First-principles data

Mg2CdZn2Te5 [I-4m2], Cu on Mg's site by r2SCAN+rVV10, against HSE06's band edges -> acceptor CTL w.r.t. VBM 0.79 eV, ionization energy of the deepest defect level, measured from the nearer band edge 0.79 eV
rhombohedral InScSe₂ [R3̄m], antimony on the selenium site by a hydrogen-like model (on r2SCAN+rVV10's band mass) (remark: a hydrogen-like estimate) -> acceptor CTL w.r.t. VBM 0.00 eV, ionization energy of the deepest defect level, measured from the nearer band edge 0.00 eV
orthorhombic MgK₂Te₂ [Ibam], sodium on the magnesium site by r2SCAN, against HSE06's band edges -> acceptor CTL w.r.t. VBM 0.79 eV, ionization energy of the deepest defect level, measured from the nearer band edge 0.79 eV
monoclinic GaAgTeS [Cc], cobalt on the gallium site by r2SCAN+rVV10, against HSE06's band edges -> acceptor CTL w.r.t. VBM 0.40 eV, ionization energy of the deepest defect level, measured from the nearer band edge 0.40 eV
orthorhombic In₄As₃P [Pmm2], copper on the indium site by r2SCAN+rVV10, against HSE06's band edges -> acceptor CTL w.r.t. VBM 0.17 eV, ionization energy of the deepest defect level, measured from the nearer band edge 0.17 eV
monoclinic BeSiAsP [Cc], titanium on the silicon site by r2SCAN, against HSE06's band edges -> acceptor CTL w.r.t. VBM 1.37 eV, ionization energy of the deepest defect level, measured from the nearer band edge 0.34 eV
tetragonal Bi₂O₂Te [I4/mmm], phosphorus on the oxygen site by a hydrogen-like model (on r2SCAN's band mass) (remark: a hydrogen-like estimate) -> acceptor CTL w.r.t. VBM 0.00 eV, ionization energy of the deepest defect level, measured from the nearer band edge 0.00 eV